AlZr4N3 (P63/mmc, #194) by DFT (r2SCAN) → principal EFG component Vzz at the Al site -4.93 ×10²¹ V/m², electric field gradient asymmetry η at the aluminum nucleus 0.00, modulus of the aluminum nuclear quadrupole coupling e²Qq/h 17.5 MHz, highest zero-field quadrupole resonance frequency of the Al nuclei 5.24 MHz
Al17.1Si13.4Ba11.3O47.1N11.1 glass by r2SCAN+rVV10 (remark: a learned potential made the glass; this method failed its lab check; its conductivities tend to be low) → thermal conductivity (Allen-Feldman, 600 K) 0.831 W m-1 K-1
YWGe3 (P63/mmc, #194) by DFT (r2SCAN) → unscreened plasma energy of the conduction electrons 3.17 eV, smallest principal Drude plasma energy ħω_p 2.45 eV, lowest-energy plasmon 17.99 eV, solar absorptance αs (opaque) 47 %, T_vis of a 10 nm film 20 %, bandwidth of hyperbolic dispersion 0.00 eV
Sc4InGeC2 (P-6m2, #187) by DFT (r2SCAN) → nearest-neighbour Sc–C distance 2.28 Å, nearest-neighbour Sc–Ge distance 2.96 Å, nearest-neighbour Sc–In distance 3.25 Å
LaNiRhP2 (P4/nmm, #129) by DFT (r2SCAN) → modulus of the nickel nuclear quadrupole coupling e²Qq/h 1.09 MHz, highest zero-field quadrupole resonance frequency of the Ni nuclei 0.545 MHz, principal EFG component Vzz at the Rh site -3.83 ×10²¹ V/m², electric field gradient asymmetry η at the rhodium nucleus 0.00
Ru4Si3(001)/NaHoS2(10-14) interface by r2SCAN+rVV10 (remark: this method failed a lab check: work of separation) → work of separation (WoS) 1.60 J m-2
Sc2Pt2Ga (C2/c, #15) by DFT (r2SCAN) → resistivity–mean free path product along the worst axis 31.4 ×10⁻¹⁶ Ω m²
Cu2TaSe4 (P-42m, #111) by r2SCAN+rVV10 → net spin magnetisation including spin-orbit coupling 0.66 μB per formula unit
CdTe(110) on Y2S3(10-1) by r2SCAN+rVV10 with HSE06 band edges → VBM of CdTe relative to Y2S3 0.47 eV, CBM of CdTe relative to Y2S3 -0.58 eV
Na3YPu2Te6 (C2/m, #12) by r2SCAN+rVV10 → calculated bandgap energy 0.68 eV
Zr5PtSb3 (P63/mcm, #193) by DFT (r2SCAN) → principal EFG component Vzz at the Sb site 3.85 ×10²¹ V/m², electric field gradient asymmetry η at the antimony nucleus 0.40, modulus of the antimony nuclear quadrupole coupling e²Qq/h 50.6 MHz, highest zero-field quadrupole resonance frequency of the Sb nuclei 14.7 MHz
Pt4Cu2In2B (I4/mmm, #139) by DFT (r2SCAN) → resistivity–mean free path product along the worst axis 14.5 ×10⁻¹⁶ Ω m²
Nd3TaO7 (C2221, #20) by DFT (r2SCAN) → Nd-projected ⟨ωph⟩ 140 cm⁻¹, Ta-projected ⟨ωph⟩ 174 cm⁻¹, O-projected ⟨ωph⟩ 407 cm⁻¹
LaYTe3 (Cmcm, #63), Y interstitial (Y_i), in the growth environment that most promotes this defect by r2SCAN+rVV10 with HSE06 band edges (remark: further charges may be stable) → formation energy (charge +3, Fermi level at VBM) 0.15 eV, formation energy (charge +2, Fermi level at VBM) 0.52 eV, formation energy (charge +1, Fermi level at VBM) 1.00 eV, formation energy (charge 0, Fermi level at VBM) 1.55 eV
Cs2SrP2O7 (C2/c, #15) by DFT (r2SCAN) → static εr 7.7
Ni9Ga2Sb (P4/mmm, #123) by DFT (r2SCAN) → mean atomic volume 11.6 A^3/atom